Compound; Case; Method; Lowest optical phonon frequency at Γ (imaginary shown as negative) [cm⁻¹]
rhombohedral Sb2Te3; +3.6% shear, axes [1-100] and [11-20]; LDA; 50.02